Computed values

| compound | theory | remark | solute–vacancy binding energy [eV] | migration barrier for solute–vacancy exchange [eV] | solute tracer diffusion activation energy [eV] | base-10 logarithm of the solute diffusivity D in cm²/s |
|---|---|---|---|---|---|---|
| copper containing trace antimony at 320 °C under an applied +1 GPa | LDA | positive pressure is hydrostatic tension | 0.589 | 0.487 | 1.62 | -15.75 |